Task: estimate the DFT-PBEsol result for C2OZr6 (P-31m).
Answer: unit cell volume (Z = 1) 147.2 Å³ and volume per atom 16.36 Å³

Q: What does DFT (LDA) give for SrMg2Zn2 (C2/m)?
A: The cell volume V is 233.2 Å³, the number of formula units Z is 2 and the volume per atom is 23.32 Å³.

Task: estimate the DFT-r2SCAN result for AgGePS (Pca21).
Answer: cell volume (16 atoms) 344.6 Å³

Task: estimate the DFT-r2SCAN result for Gd3Ni2B2N3 (I4/mmm).
Answer: unit cell volume 248.2 Å³ and number of formula units Z 2

Task: estimate the SevenNet-0 (machine-learned potential) result for zinc-blende HgSe (F-43m).
Answer: volume of the unit cell (Z = 4) 246.9 Å³

Q: What does DFT-PBE give for NaLiNbSe2 (P3m1)?
A: The cell volume V (5 atoms) is 111.3 Å³ and the volume per atom is 22.26 Å³.

Q: What does DFT-PBEsol give for Cl6K2S (C2/m)?
A: The cell volume (18 atoms) is 448.5 Å³ and the volume per atom is 24.92 Å³.

Task: estimate the DFT-PBE result for Zr2Ni3Si (P63/mmc).
Answer: cell volume V 170.6 Å³ and number of formula units Z 2

Q: What does DFT-r2SCAN give for Ba3CaSe2Te2 (Imm2)?
A: The cell volume is 1205 Å³, the number of formula units Z is 4 and the volume per atom is 37.65 Å³.

Q: What does DFT-r2SCAN give for YIr2P2 (P4/nmm)?
A: The conventional cell volume is 160.5 Å³, the number of formula units Z is 2 and the volume per atom is 16.05 Å³.

Q: What does MS2 give for Fe6PtPd (Fm-3m)?
A: The unit-cell volume (32 atoms) is 409.2 Å³.

Task: estimate the DFT-PBE result for GaInS6Sc2 (P-3m1).
Answer: volume of the conventional unit cell 228.5 Å³, number of formula units Z 1 and volume per atom 22.85 Å³

Q: What does SevenNet-l3i5 (machine-learned potential) give for AlCoTi (P-62m)?
A: The unit cell volume (9 atoms) is 120.8 Å³.

Q: What does WC give for ClKO3 phase II?
A: The volume of the conventional unit cell (hexagonal axes) is 237.4 Å³, the number of formula units Z is 3 and the volume per atom is 15.82 Å³.

Task: estimate the DFT-r2SCAN result for BFeSi (C2/m).
Answer: conventional cell volume (Z = 4) 119.9 Å³

Task: estimate the PET-OMAD-S (machine-learned potential) result for AgSi2Zr (P4/nmm).
Answer: volume of the unit cell 132.0 Å³ and number of atoms in the cell 8